| Compound | Space group | Theory | Result |
|---|---|---|---|
| Fe2Mn6Ca3Sr5O24 | Pm | r2SCAN+U | hull distance 41 meV per atom; N(E_F) 0.06 per eV per atom; bare electronic specific heat coefficient γ 6.0 mJ/(mol K²); ρ 5.27 g cm⁻³ |
| NbThC2 | Pnma | r²SCAN | hull distance 0.0 meV per atom; cohesive energy E_c 7.45 eV per atom; N(E_F) 0.32 per eV per atom; bare electronic specific heat coefficient γ 3.00 mJ/(mol K²); ρ 9.61 g cm⁻³; heat of formation with spin-orbit effects included -0.552 eV per atom |